DFT results

When Ru2CuAl6 (C2/c, No. 15) (-1.5% uniaxial strain along [010]) is calculated with PET-OMat-S (machine-learned potential), the V/N is 16.7 Å³ per atom.
When interstitial H (H_i) in Cu6As4S9 (P1, No. 1) is calculated with r2SCAN with HSE06 band edges, the (+1/-1) CTL above the VBM is 0.37 eV and the (+1/-1) CTL below the CBM is 0.74 eV.
When BaSi7N10 (Pc, No. 7) is calculated with HSE06, the calculated smallest direct gap is 5.50 eV and the calculated band gap with SOC is 5.28 eV.
When CrN2 (P63/mmc) is calculated with PET-OMat-S (machine-learned potential), the lowest optical phonon frequency at Γ (imaginary shown as negative) is 237.1 cm⁻¹.
We ran r²SCAN on CaCu3 (R-3m, No. 166) and found that its calculated E_gap is 0.00 eV.
When the Ta(110)–NaTaO3(120) interface is calculated with r2SCAN+rVV10 (remark: this method failed a lab check: a work of adhesion's change between two substrates), the interface separation energy is 1.97 J/m^2, the interfacial work of adhesion (bounded above by 2γ of the metal) is 1.97 J/m^2 and the wetting angle θ is 108 degrees.
We ran r²SCAN on Ir7Pt (Fm-3m, No. 225) and found that its ε″ (interband, 3 eV) is 17 and its ε″ (interband, 5 eV) is 6.3.
We ran r²SCAN on Sr2Au8Bi (C2/m, No. 12) and found that its worst-axis ρ_0λ is 28.5 ×10⁻¹⁶ Ω m².
We ran r²SCAN on Ta6WAl (Pm-3, No. 200) and found that its electronic density of states N(E_F) with SO coupling is 0.86 per eV per atom and its cohesion energy calculated with SO coupling is 7.14 eV per atom.
We ran r²SCAN on Mg2PdSi2 (P4/mbm) and found that its zz component of the Mg electric-field-gradient tensor in its principal axis system is 0.54 ×10²¹ V/m², its electric field gradient asymmetry η at the magnesium nucleus is 0.10, its absolute value of eQV_zz/h at the magnesium nucleus is 2.61 MHz, its highest NQR transition frequency for Mg is 0.781 MHz, its zz component of the Pd electric-field-gradient tensor in its principal axis system is 4.57 ×10²¹ V/m² and its electric field gradient asymmetry η at the palladium nucleus is 0.00.
When Ba3CeTiS6 (R-3c, No. 167) is calculated with r2SCAN+rVV10, the hull distance is 0.0 meV per atom, the E_coh per atom is 5.45 eV per atom and the mass per unit volume is 4.54 g/cm³.
We ran LAK on TiW2AlC2 (P63/mmc, No. 194) (remark: doubtful: it includes the strain energy of another functional's geometry) and found that its formation enthalpy is -0.40 eV per atom.
When AgGa3Sn (P21/m, No. 11) is calculated with r²SCAN, the intensity reflection coefficient at 450 nm is 77 %, the intensity reflection coefficient at 550 nm is 78 %, the intensity reflection coefficient at 633 nm is 80 % and the intensity reflection coefficient at 650 nm is 81 %.
When La2In3Ge2 (C2/m, No. 12) is calculated with r²SCAN (remark: metallic, and in good metals electrons carry most of the heat), the K/μ is 1.64, the longitudinal elastic wave velocity (v_l) is 3.96 km/s, the shear wave velocity is 2.29 km/s, the v_m is 2.55 km/s, the Debye temperature is 257 K and the lower limit of lattice thermal conductivity is 0.55 W/mK.
We ran r2SCAN+rVV10 on Nb2C(100) on top of ThN(100) and found that its work of separation per unit area is 2.35 J/m^2, its d_min (film–substrate) is 2.21 Å and its ΔΦ (Nb2C relative to ThN) is 1.16 eV.
When HfNi5 (Cmmm, No. 65) (-1.5% biaxial strain in the (100) plane) is calculated with PET-OMAD-S (machine-learned potential) (remark: without LO-TO splitting), the top zone-centre optical mode is 273 cm⁻¹.